When RhTe5 (Cmmm) is calculated with r²SCAN+rVV10, the real relative permittivity (n² − k²) at 633 nm is -13 and the imaginary permittivity ε″ at 633 nm is 20.
We ran DD-r²SCANH with spin-orbit coupling on Y₃LaO₆ (Ia-3, cubic) and found that its calculated energy gap is 6.5 eV.
When Ga₃Zn₄Ag (C2/m, monoclinic) is calculated with r2SCAN meta-GGA, the absorptive part of the interband relative permittivity at 0.5 eV is 98, the absorptive part of the interband relative permittivity at 0.75 eV is 67, the absorptive part of the interband relative permittivity at 1 eV is 64, the absorptive part of the interband relative permittivity at 1.25 eV is 51, the absorptive part of the interband relative permittivity at 1.5 eV is 39 and the absorptive part of the interband relative permittivity at 2 eV is 25.
When Cu2P (Fm-3m) is calculated with DFT (PBEsol), the bulk modulus K is 140 GPa.
When pyrite-type MgTe₂ (Pa-3, cubic) is calculated with HSE06 hybrid DFT, the calculated smallest direct band-gap energy Eg,dir is 1.83 eV.
We ran r²SCAN+U on Cu₃Mn₂F₁₂·12H₂O (P-1, triclinic) and found that its bulk modulus K is 36 GPa.
When InTlK₂Cl₄ (P2/m, monoclinic) is calculated with r²SCAN+SOC, the r²SCAN bandgap including SOC is 3.28 eV.
We ran r2SCAN meta-GGA on NaZn₂HP₂O₈ (P-1, triclinic) and found that its sodium electric field gradient (Vzz) is -0.46 ×10²¹ V/m², its ηQ(Na) is 0.15, its Na quadrupolar coupling constant CQ (absolute value) is 1.16 MHz, its position of the highest-frequency peak in the sodium NQR spectrum is 0.581 MHz, its hydrogen electric field gradient (Vzz) is 2.84 ×10²¹ V/m² and its ηQ(H) is 0.13.
We ran PET-MAD-S 1.6 (machine-learned potential) on KCsPH₅ (Cm, monoclinic) and found that its formation energy per atom is -0.1 eV per atom.
We ran r²SCAN+U on Ta₃SnCu₃O₁₁ (R-3c, rhombohedral) and found that its D_calc is 8.06 g/cm³ and its formation energy ΔEcp relative to the most competing phases is 17 meV per atom.
We ran r²SCAN with HSE06 band edges on the point defect C_O in Y₂MoO₁₂Se₃ (P-1, triclinic) (2i, frac. coords. 0.08 0.6 0.38, growth conditions minimizing the defect's E_form) (remark: further charges may be stable) and found that its energy of formation for net charge -2 with the electron chemical potential at the VBM is 12.71 eV.
We ran r²SCAN with HSE06 band edges on the point defect Sb_Sn in SnMgN₂ (I-42d, tetragonal) (Δμ from equilibrium with the host's decomposition products) (remark: further charges may be stable) and found that its energy of formation for net charge +1 with the electron chemical potential at the VBM is -1.26 eV and its energy of formation for net charge 0 with the electron chemical potential at the VBM is 0.89 eV.
We ran r2SCAN meta-GGA on SrIr4Ga6 (P-6m2) and found that its average Sr Bader charge is 1.38 e, its average Ir Bader charge is -1.20 e and its average Ga Bader charge is 0.57 e.
We ran r2SCAN meta-GGA on Ta₃GdO₉ (Pnma, orthorhombic) and found that its formation energy per atom is -3.3 eV per atom.
We ran r²SCAN+rVV10 on HfTl₂I₅Br (I4mm, tetragonal) and found that its strain ε of the layer when freed from the bulk is 0.9 %, its bulk interlayer spacing is 5.43 Å and its closest interlayer contact distance is 3.91 Å.
We ran r2SCAN meta-GGA on Mg₃Na₂Cl₈ (R-3m, rhombohedral) and found that its V/N is 23 Å³/atom.
When AlMo₂W (P4₂/mmc, tetragonal) is calculated with DFT (PBEsol), the bulk modulus K is 249 GPa.
We ran HSE06 hybrid DFT on VInMgO₄ (C2/m, monoclinic) and found that its calculated smallest direct band-gap energy Eg,dir is 3.03 eV.
We ran MVS on CrInO₂ (R-3m, rhombohedral) and found that its total magnetic moment per atom is 0.8 Bohr magnetons per atom.
When Mn₃O₈Te₂ (C2, monoclinic) is calculated with r²SCAN+rVV10, the calculated smallest direct band-gap energy Eg,dir is 0.91 eV.
We ran r2SCAN meta-GGA on orthorhombic perovskite PuSrO₃ and found that its electron effective mass along [001] is 4.2 m₀, its electron effective mass along the a axis is 4.3 m₀ and its me* along b is 15 m₀.
When Y₃AsP₂ (P-3m1, trigonal) is calculated with HSE06 hybrid DFT, the calculated energy gap is 0.0 eV.
We ran r2SCAN meta-GGA on RhLa₂CaSr (P4/mmm, tetragonal) and found that its unscreened intraband plasma energy is 2.61 eV, its unscreened plasma energy (minimum over polarisation directions) is 2.32 eV, its lowest plasmon energy ħω_pl is 9.76 eV, its LSPR quality factor −ε′/ε″ (λ = 633 nm) is 0.16, its αs (opaque sample) is 45 % and its T_vis of a 10 nm film is 34 %.
We ran r²SCAN+rVV10 on ordered Hg₀.₅Cd₀.₅Se (P3m1, trigonal) and found that its Hg c-axis RMS displacement at 298 K is 0.206 Å, its rms displacement of Hg perpendicular to c at 298 K is 0.220 Å, its Cd c-axis RMS displacement at 298 K is 0.159 Å, its rms displacement of Cd perpendicular to c at 298 K is 0.160 Å, its Se c-axis RMS displacement at 298 K is 0.144 Å and its rms displacement of Se perpendicular to c at 298 K is 0.153 Å.